cubic Bi3Y4Sb (Pm-3m) by PBE => unit-cell volume (Z = 1) 249.4 Å³
CaBeC (P-6m2) by r²SCAN => volume of the conventional unit cell (3 atoms) 37.02 Å³